hexagonal RbNbNCl [P-6m2, #187] | DFT (PBEsol) | cell volume V (Z = 2): 137.9 Å³
trigonal RbLiMn2P2 [P-3m1, #164] | r²SCAN+rVV10 | cell volume (6 atoms): 121.9 Å³